Calculated properties

When MnAu2Zn (space group Fm-3m) is calculated with r²SCAN, the bulk modulus is 126 GPa.
We ran r2SCAN+SOC on electrons in cadmium zinc oxide Cd3ZnO4 (space group Cmmm, orthorhombic) (remark: The undoped crystal's own electrons and holes change the coefficient by 10 μV/K or more up to 10¹⁸ per cm³ at 300 K, up to 10¹⁹ at 600 K and up to 10¹⁹ at 900 K, and the second set's often at heavier doping and lower temperature too. Those values hang on the gap, and on giving electrons and holes the same relaxation time. r2SCAN usually makes a gap too narrow. HSE06 gives these bands a gap of 0.92 eV) and found that its highest power factor over relaxation time (with a coefficient of at least 100 microvolt per K, 600 K) is 3.5 ×10¹⁰ W/(m K² s).
We ran r2SCAN+rVV10 on the titanium niobium telluride Ti4NbTe8 (space group C2/m, monoclinic) and found that its field gradient Vzz (Nb) is -5.24 ×10²¹ V/m², its field gradient's asymmetry (Nb) is 0.30, its quadrupole coupling size (Nb) is 40.5 MHz and its highest NQR line (Nb) is 6.71 MHz.
We ran r2SCAN+rVV10 on CsTlZn2Cl8 (space group R-3) and found that its field gradient Vzz (Cs) is 5.29 ×10²¹ V/m², its field gradient's asymmetry (Cs) is 0.00, its quadrupole coupling size (Cs) is 0.439 MHz, its highest NQR line (Cs) is 0.094 MHz, its field gradient Vzz (Tl) is -0.77 ×10²¹ V/m² and its field gradient's asymmetry (Tl) is 0.00.